Computed values

r2SCAN predicts that Fe4Ir3Pd (Pmmm) has an absolute local spin moment on Fe including SOC of 3.25 μB.
r2SCAN gives La3Ir2Pd2Ge4 (#71) an ε1 at 633 nm of 3.6 and an absorptive part ε2 of the complex permittivity for 633 nm light of 14.
r2SCAN+rVV10 gives amorphous tin zinc oxide (Zn/(Sn+Zn) = 0.47) (remark: a learned potential made the glass) a κ_min (Cahill-Pohl, 300 K) of 0.94 W/m-K, a Cahill-Pohl minimum thermal conductivity at high temperature of 1.1 W/m-K, a speed of sound (longitudinal) of 5.11 km s⁻¹ and a shear sound velocity of 2.58 km s⁻¹.
HSE06 gives a vacancy of As next to a vacancy of B in cubic BAs (F-43m) (remark: v_As–v_B can rearrange into a lower defect; v_As(-1) can rearrange into a lower defect) a binding energy of the complex (EF at the CBM, positive = bound) of 1.59 eV.